r²SCAN run on anti-La2O3-type magnesium nitride finished: conventional cell volume = 56.90 Å³, number of formula units Z = 1, volume per atom = 11.38 Å³
r²SCAN run on LiSrN in #131 finished: unit cell volume (Z = 2) = 109.3 Å³, volume per atom = 18.22 Å³
SevenNet-0 (machine-learned potential) run on BaTaNO2 in #99 finished: cell volume = 72.17 Å³, number of formula units Z = 1
GGA-PBEsol run on Nb2VN3 in #12 finished: unit-cell volume = 236.5 Å³, number of atoms in the cell = 24
GGA-PBEsol run on Ba5SSe4 in Immm finished: volume of the unit cell = 688.4 Å³, number of formula units Z = 2
r²SCAN run on CsRb2Au3Sb2 in #166 finished: volume of the conventional unit cell (hexagonal axes) = 831.3 Å³, number of atoms in the cell = 24
r²SCAN+D3(BJ) run on Sb3GaSe4Te2 in Cm finished: conventional cell volume (20 atoms) = 559.1 Å³
MACE-MPA-0 (machine-learned potential) run on LaAs2O4I in P4/mmm finished: unit cell volume = 129.7 Å³, number of atoms in the cell = 8
GGA-PBEsol run on Co4InBi in #187 finished: unit-cell volume (Z = 1) = 83.86 Å³
PBE0 run on BaZn(CO3)2 in #148 finished: unit cell volume (hexagonal axes, 30 atoms) = 376.8 Å³
r²SCAN run on Fe7Pt3PdNi3 in #99 finished: unit cell volume (14 atoms) = 179.3 Å³, volume per atom = 12.81 Å³
HSE run on YCo2Al2 in #139 finished: conventional cell volume (10 atoms) = 157.0 Å³, volume per atom = 15.70 Å³
SevenNet-l3i5 (machine-learned potential) run on lead metastannate in #161 finished: unit-cell volume (hexagonal axes, Z = 6) = 425.5 Å³
PET-MAD-S 1.6 (machine-learned potential) run on BaAlCuS3 in #63 finished: volume of the conventional unit cell = 481.7 Å³, number of atoms in the cell = 24
r²SCAN run on Mg2HfIn in #123 finished: unit cell volume (Z = 1) = 84.06 Å³
HSEsol run on mercury gallium selenide in #121 finished: unit-cell volume = 349.0 Å³, number of formula units Z = 2
GGA-PBEsol run on chalcopyrite In0.5Ga0.5Sb finished: unit-cell volume (16 atoms) = 503.4 Å³, volume per atom = 31.46 Å³
GFN1-xTB (tight binding) run on NbSi4C2Ge3 in Imm2 finished: volume of the unit cell = 349.6 Å³, number of atoms in the cell = 20, volume per atom = 17.48 Å³
r²SCAN+U run on LaMnHfO5 in #9 finished: unit cell volume (160 atoms) = 1931 Å³
PBE+D3(BJ) run on antimony trisulfide in #166 finished: volume of the unit cell (hexagonal axes) = 354.1 Å³, number of formula units Z = 3, volume per atom = 23.60 Å³
CHGNet 0.3.0+D3(BJ) (machine-learned potential) run on trigonal tellurium in #152 finished: cell volume = 100.9 Å³, number of atoms in the cell = 3, volume per atom = 33.62 Å³
r²SCAN run on ErPdGa2 in #63 finished: cell volume V (Z = 4) = 286.7 Å³, volume per atom = 17.92 Å³
vdW-DF3-opt1 run on Li2CdSnBr6 in #146 finished: unit cell volume (hexagonal axes) = 796.5 Å³, number of formula units Z = 3
r²SCAN run on ScGa2Al in #123 finished: conventional cell volume (Z = 1) = 67.12 Å³, volume per atom = 16.78 Å³
HSE run on CsRbLi4Cl6 in C2/m finished: volume of the unit cell = 578.5 Å³, number of formula units Z = 2
PET-OMAD-S (machine-learned potential) run on Sc2Hf3N4 in #164 finished: unit cell volume (Z = 1) = 112.6 Å³
GGA-PBEsol run on BaAuAl6 in #123 finished: cell volume = 166.2 Å³, number of atoms in the cell = 8, volume per atom = 20.78 Å³
r²SCAN+SOC run on L12 Pd3Cu finished: unit cell volume = 56.55 Å³, number of atoms in the cell = 4, volume per atom = 14.14 Å³
r²SCAN+rVV10 run on RbLiCl2 in Cmcm finished: unit cell volume = 416.6 Å³, number of formula units Z = 4, volume per atom = 26.04 Å³
r²SCAN run on PbTiGe2O7 in #5 finished: cell volume V (22 atoms) = 284.7 Å³
LDA run on SnZnO2 in #129 finished: volume of the conventional unit cell (Z = 2) = 128.5 Å³
MACE-MPA-0 (machine-learned potential) run on rock-salt TiC in Fm-3m finished: volume of the conventional unit cell = 81.32 Å³, number of formula units Z = 4